## orthorhombic Ti₃Sn
r²SCAN+rVV10 results
hyperbolic bandwidth: 0.00 eV
chroma C*: 1
CIELAB L*: 76
redness (a*): 0.00
b* value: 1
plasma energy (minimum over polarisation directions): 1.41 eV

## ScPtGe (Pnma)
r2SCAN results
hyperbolic bandwidth: 0.00 eV
chroma C*: 2.1
CIELAB L*: 71
redness (a*): 2
b* value: -1
plasma energy (minimum over polarisation directions): 3.42 eV